DFT results

Formula	Space group	Functional	Result
Si₂CSn	Pmm2	optB88-vdW	unit-cell volume 71.47 Å³; number of atoms in the cell 4
InCu₃O₂	R-3m	PBEsol	unit cell volume (hexagonal axes) 274.7 Å³; number of atoms in the cell 18
K₃RbCl₈F₄	I4/mmm	PBEsol	volume of the unit cell 788.4 Å³; number of formula units Z 2
Ba₃Cd₂O₃S₂	R3m	r2SCAN	unit cell volume (hexagonal axes, Z = 3) 705.3 Å³; volume per atom 23.51 Å³
PbGe9Si2	P3m1	PET-MAD-S 1.6 (machine-learned potential)	unit-cell volume 285.8 Å³; number of atoms in the cell 12
HfWO4	Pc	PBEsol	unit cell volume (12 atoms) 129.4 Å³
Hf₃Ni₂Si₃	Cmcm	r2SCAN	unit cell volume 481.9 Å³; number of atoms in the cell 32
SnNb₂O₇	P2₁/c	r2SCAN+rVV10	volume of the conventional unit cell 954.4 Å³; number of atoms in the cell 80; volume per atom 11.93 Å³
Cr₂Co₅Ir	Amm2	r2SCAN	cell volume (16 atoms) 187.0 Å³; volume per atom 11.69 Å³
CuNbMoS₄	Pmm2	r2SCAN	volume of the unit cell (7 atoms) 135.2 Å³; volume per atom 19.32 Å³
AgAlSiSe₄	I-4	r2SCAN	volume of the conventional unit cell (Z = 2) 357.1 Å³; volume per atom 25.51 Å³
La₂Pd₂Sn	P4/mbm	r2SCAN	unit cell volume (10 atoms) 248.0 Å³
Tl2Ba3SrCu2HgO10	I4mm	r2SCAN+U	conventional cell volume (Z = 2) 631.6 Å³
rock-salt YSe	Fm-3m	r2SCAN+SOC	conventional cell volume 191.0 Å³; number of formula units Z 4
Na₂LaYSe₄	P2/m	r2SCAN	cell volume (Z = 1) 216.0 Å³
C₃₀H₁₂O₄	P-1	HSE06+D3	unit cell volume (92 atoms) 897.4 Å³
Cs₃MoF₆	Fm-3m	r2SCAN+U	conventional cell volume 908.8 Å³; number of atoms in the cell 40
LuB₃C₃	P-62m	r2SCANh	cell volume V (Z = 1) 76.37 Å³
Ti₃Nb₃GeSi₂	P-62m	r2SCAN	unit-cell volume 144.5 Å³; number of atoms in the cell 9
CsRbTe₂	Pmc2₁	PET-OMAD-S (machine-learned potential)	unit cell volume 323.0 Å³; number of atoms in the cell 8
Li₂H₆SO₃	Amm2	r2SCAN+D3(BJ)	volume of the conventional unit cell (Z = 2) 213.2 Å³
Al₂TeS	Fmmm	r2SCAN	unit cell volume 823.2 Å³; number of formula units Z 8; volume per atom 25.73 Å³
Ag₂Ge₂RuS₅	P1	r2SCAN+rVV10	cell volume (80 atoms) 1590 Å³
Ca₃Ag₂Si	P4/mmm	LDA	cell volume (6 atoms) 133.3 Å³; volume per atom 22.21 Å³
Be2In2Te5	C2	r2SCAN	unit cell volume (18 atoms) 548.1 Å³
C₁₈H₁₀S₄	P-1	PET-OMAD-S+D3(BJ) (machine-learned potential)	volume of the conventional unit cell 361.4 Å³; number of formula units Z 1
CdAlAsSe	P3m1	r2SCAN	conventional cell volume (4 atoms) 101.6 Å³
BaCaLa₂O₅	Immm	PBEsol	unit cell volume 303.4 Å³; number of formula units Z 2; volume per atom 16.86 Å³
LaTa₂N₄	Cmcm	r2SCAN	unit cell volume (28 atoms) 348.0 Å³
Hg₃ZnTe₄	Pc	PBEsol	unit cell volume (16 atoms) 522.8 Å³
Sr3CdS4	P-43m	r2SCAN	cell volume V 269.4 Å³; number of atoms in the cell 8; volume per atom 33.68 Å³
V₂Pb₂O₆F	P1	PBE+U	unit cell volume (22 atoms) 306.5 Å³